First-principles data

La2W2N5H (Amm2, #38) was studied in r²SCAN, where its unit cell volume (Z = 2) equals 249.6 Å³.
NdAl3C3 (P-6m2) was studied in r2SCAN+rVV10, where its unit cell volume (Z = 1) equals 90.51 Å³.
Mg2Zr2PdAuIn2 (P-4m2, #115) was studied in PBEsol, where its unit cell volume (8 atoms) equals 154.6 Å³ and its volume per atom equals 19.32 Å³.
Within MACE-MPA-0 (machine-learned potential), TlSb2O4Br (P4/mmm, #123) is found to have a unit cell volume of 133.7 Å³ and a number of formula units Z of 1.
Within r²SCAN, NaY3Se4 (Pm-3m, #221) is found to have a unit cell volume of 192.1 Å³ and a number of formula units Z of 1.
Within HSE06, LiLuO2 (I41/amd, #141) is found to have a unit cell volume (Z = 4) of 192.0 Å³.
Within PBE+D3(BJ), trigonal Se (P3221, #154) is found to have a unit cell volume (3 atoms) of 73.29 Å³.
NbPd2Au (R-3m) was studied in OFR2, where its unit cell volume (hexagonal axes) equals 191.6 Å³ and its number of formula units Z equals 3.
Within r2SCAN+rVV10, TiNBr (P4/nmm, #129) is found to have a unit cell volume of 124.9 Å³ and a number of formula units Z of 2.
Cu3ReCl2F6 (C2/m) was studied in r2SCAN+rVV10, where its unit cell volume (24 atoms) equals 354.2 Å³ and its volume per atom equals 14.76 Å³.
Within r²SCAN, Zr2Mn3 (Fdd2) is found to have a unit cell volume (40 atoms) of 720.4 Å³ and a volume per atom of 18.01 Å³.
Ni3Fe2TiO8 (P2, #3) was studied in r2SCAN+U, where its unit cell volume equals 148.7 Å³, its number of formula units Z equals 1 and its volume per atom equals 10.62 Å³.
Within r²SCAN, BeHgGeTe4 (I-4) is found to have a unit cell volume of 428.9 Å³, a number of atoms in the cell of 14 and a volume per atom of 30.63 Å³.
Within r²SCAN, K3Ag2F6 (I4/mmm, #139) is found to have a unit cell volume (Z = 2) of 387.0 Å³.
Within PBEsol, ZrIrPtAu (Pmmm, #47) is found to have a unit cell volume (Z = 1) of 64.70 Å³ and a volume per atom of 16.18 Å³.
Within r2SCAN+U, Sr2FeO2(CO3) (Amm2, #38) is found to have a unit cell volume (18 atoms) of 246.2 Å³.
Pb6SiO8 (F-43m, #216) was studied in WC, where its unit cell volume equals 1179 Å³ and its number of formula units Z equals 4.
KAgCO3 (Pcca, #54) was studied in r²SCAN, where its unit cell volume (24 atoms) equals 344.2 Å³.
Ba4ZrN4 (P-1, #2) was studied in r²SCAN, where its unit cell volume (Z = 2) equals 406.3 Å³ and its volume per atom equals 22.57 Å³.
Within r²SCAN, BaMg2F6 (Pnma, #62) is found to have a unit cell volume (Z = 4) of 491.8 Å³.
Within PET-OMat-S (machine-learned potential), W2Ti (Cmmm, #65) is found to have a unit cell volume of 193.0 Å³ and a number of formula units Z of 4.
Within PBE+U, Eu2IrPd3Si4 (C222, #21) is found to have a unit cell volume of 363.8 Å³ and a number of formula units Z of 2.
Within r²SCAN, delta-ZnAu2(CN)4 (C2/c) is found to have a unit cell volume of 1655 Å³ and a number of formula units Z of 8.
Within r2SCAN+U, ScMo2(BO3)3 (P-3c1, #165) is found to have a unit cell volume of 303.6 Å³, a number of atoms in the cell of 30 and a volume per atom of 10.12 Å³.